Calculated properties

crystal & symmetry & functional & frequency of the highest optical mode at Γ in the computed cell [cm-1] \\
\hline
Ca2CdO3 & #71 & DFT (r2SCAN) & 739.8 \\
LiScSTe & P3m1 & DFT (r2SCAN) & 394.6 \\